DFT results

With DFT (r2SCAN), we obtain for Pd6SrY (P4/mmm) a unit-cell volume of 143.3 Å³ and a number of atoms in the cell of 8.

Calculations on Au (Im-3m) with PET-OMAD-S (machine-learned potential) yield a cell volume V (2 atoms) of 33.96 Å³.